DFT results

Lu3RuO7 (Amm2) / r2SCAN / compression modulus: 150 GPa
AgCu2F4 (C2/c) / r2SCAN+U / cell volume per atom: 12.4 Å3/atom
MoW2Se3Te3 (P3m1) / PBEsol+DMFT / largest long-lived d-shell local moment in the paramagnetic state: 0.139 Bohr magnetons / largest instantaneous d-electron local moment: 1.814 Bohr magnetons / ratio of the quasiparticle effective mass to the band mass: 1.050
LaAgAu4Ga2 (R-3m) / r2SCAN / Re ε_r at 633 nm wavelength: -10 / imaginary part of the dielectric function at 633 nm: 17
MgGa2Se2S2 (R-3m) / r2SCAN+rVV10 / calculated energy band gap of an isolated layer: 2.07 eV
WFe2Ni (P4/mmm) / r2SCAN / net magnetic moment μ: 0.51 μB/atom
Ba2Cu5Zn12 (R-3m) / r2SCAN / average net Bader charge per Ba atom: 1.08 e / average net Bader charge per Cu atom: -0.23 e / average net Bader charge per Zn atom: -0.08 e
ZrNb2N (P4/nmm) / PBEsol / cell volume per atom: 15.0 Å3/atom
KTlCuBr6 (P1) / r2SCAN+rVV10 / net magnetic moment μ: 0.00 μB/atom
I4/mcm Hf2Si(001) on Fm-3m Au(100) / r2SCAN+rVV10 / work of separation (WoS): 4.47 J/m^2 / minimum atom–atom distance between film and substrate: 2.80 Å / contact potential difference V_CPD: -0.81 eV
CuSbTe2 (copper antimony ditelluride) (R3m) / r2SCAN / cell volume per atom: 29.2 Å3/atom
CsRbNa2S2 (P4mm) / r2SCAN+rVV10 shifted to the HSE06 gap / energy at which direct absorption first reaches 1 per micrometre: 3.59 eV / calculated absorption onset energy minus bandgap: 0.14 eV / energy at which direct absorption first reaches 10 per micrometre: 4.26 eV / α_dir(589 nm): 0.00 per μm / theoretical maximum power conversion efficiency of a 0.5 μm thick solar cell from direct absorption: 0.8 %
Ac2InTe (Fm-3m) / r2SCAN / D_calc: 8.25 g/cm3 / E_hull (compound itself excluded from the hull): 331 meV per atom / cohesion energy: 3.81 eV atom⁻¹ / density of states at the Fermi energy: 1.21 per eV per atom
C16H16N2O (P21) / r2SCAN+rVV10 / formation enthalpy: -0.09 eV atom⁻¹
HfVTi2N4 (Pmmm) / PET-MAD-S 1.6 (machine-learned potential) / Hill-averaged shear modulus G_H: 133.3 GPa / VRH Young's modulus: 340.9 GPa / VRH Poisson's ratio: 0.279 / longitudinal wave speed c_L in a polycrystal: 7.380 km/s / transverse elastic wave velocity in the polycrystal: 4.085 km/s / θ_D from elastic constants: 630.9 K
In4SnBi4 (I4/m) / r2SCAN+rVV10 / In–Bi nearest-neighbor distance: 3.17 Å / In–Sn nearest-neighbor distance: 3.29 Å
C12H32Br2NiO4S6 (P-1) / r2SCAN+rVV10 / E_hull: 55 meV per atom / cohesion energy: 3.95 eV atom⁻¹ / D_calc: 1.96 g/cm3
CaYB4 (P6/mmm) / HSE06 / minimum optical phonon frequency ω_min at the Γ point (imaginary modes negative): 184.9 1/cm
Ca2YbCu2O4Cl2 (I4/mmm) / r2SCAN / electronic density of states N(E_F) with SO coupling: 0.59 per eV per atom
Sr4PdAg2 (C2/m) / r2SCAN / cell volume per atom: 34.9 Å3/atom
Y2LuAlO6 (R-3) / PBEsol / minimum optical phonon frequency ω_min at the Γ point (imaginary modes negative): 136.6 1/cm / average high-frequency dielectric constant: 4.326 / κ_l,avg (300 K): 5.755 W/(m K) / 300 K lattice thermal conductivity (LTC) transverse to the c axis: 6.226 W/(m K) / lattice thermal conductivity κ_L along c at room temperature: 4.814 W/(m K) / κ_l,avg (300 K, no isotope scattering): 5.756 W/(m K)
TaAlGe (Fdd2) / r2SCAN / compression modulus: 159 GPa
Fe4Ga (I4/m) / r2SCAN / magnetization: 1.99 T / P(E_F): -48 %
La2C2O(010) surface (C2/c), 8.6 Å slab / HSE12s (remark: doubtful: it includes the strain energy of another functional's geometry) / surface energy γ: 0.78 J/m^2